DFT results

Crystal, Symmetry, Case, Theory, Remark, Result
monoclinic BeCl₂·4H₂O, P2₁/c, -, r²SCAN+rVV10, -, average net Bader charge per Be atom 1.77 e; average net Bader charge per O atom -1.35 e; average net Bader charge per H atom 0.64 e; average net Bader charge per Cl atom -0.73 e
trigonal AlGeP(011̄3) slab, P3m1, -, r²SCAN+rVV10, may be polar, specific surface energy 1.26 J/m2
tetragonal Rb₂BaPuF₈, I4̄m2, -, r²SCAN+U, -, minimum plutonium–fluorine bond distance d_min 2.28 Å; minimum barium–fluorine bond distance d_min 2.69 Å; minimum rubidium–fluorine bond distance d_min 2.78 Å
monoclinic scandium(III) telluride (Sc₂Te₃), P2₁/m, -, r2SCAN, -, "softest optical mode frequency at q = 0 (negative if unstable) 54.47 cm⁻¹; κl,avg (300 K) 3.069 W/m-K; Tr(κL)/3 at room temperature with zero isotopic mass variance 3.106 W/m-K"
monoclinic BiMnGeO₅(1 1 0) slab, C2/c, "top layer O, then GeO", r²SCAN+U, -, "O surface-atom displacement along the outward normal, referenced to the slab center -0.75 Å"
tetragonal NiPdPtZn, I4̄m2, -, r2SCAN, -, average interband ε₂ between 800 and 2500 nm 33
scheelite-type strontium chromate, -, -, harmonic phonons in HSE06 (as a correction to r²SCAN's), -, "mean phonon wavenumber at the HSE06 level 389 cm⁻¹; HSE06 zero-point energy 72.4 meV atom⁻¹; lowest phonon frequency at cell-doubling wavevectors (HSE06, negative if imaginary) 63 cm⁻¹; maximum phonon frequency (HSE06) 1019 cm⁻¹; HSE06 rms displacement of O along one axis at 0 K 0.0647 Å; ⟨F⟩_O (HSE06) 272 N/m"
trigonal SrPb₅Be₂₄Hf₆O₄₂, P31m, -, r2SCAN, -, net magnetic moment μ 0.00 μ_B/atom
LiCaH3, Pm-3m, -, PBEsol, -, ΔHf -0.54 eV atom⁻¹
orthorhombic Mg₂FeGa₃, Cmcm, -, r2SCAN, -, mean atomic volume 16.3 Å^3/atom
trigonal CsYZnCl₆, P312, -, r²SCAN+rVV10, -, energy offset between the first and second valence bands 0.00 eV
trigonal ZnGe₄Te₅, P3m1, -, HSEsol, -, mean atomic volume 26.8 Å^3/atom
orthorhombic Rb₂Ga₂P₂S₉, Pmn2₁, -, r²SCAN+rVV10, -, hole effective mass along b 1.5 mₑ; mh* (∥ c) 4.9 mₑ; hole effective mass along the a axis 10 mₑ
monoclinic K₂UOs₃O₁₂, C2, -, r2SCAN, -, Fermi-level density of states 0.35 per eV per atom
cubic Hf₃Ti₄Fe₁₆In, P4̄3m, "double counting: fixed, bands: r2scan, kelvin: 600", "r²SCAN+DMFT at 600 K with a fixed double counting, paramagnetic", -, DMFT bandgap Eg in the PM phase 0.0 eV; largest screened local moment along one axis from paramagnetic DMFT 0.85 μB; max. local √⟨m_z²⟩ (DMFT) 1.97 μB
zircon-type ZrSiO₄, -, missing O atom next to a missing Si atom, r2SCAN, v_O–v_Si can rearrange into a lower defect, metastable (-/0) level relative to the valence band maximum 1.52 eV; metastable (2-/-) level relative to the valence band maximum 1.45 eV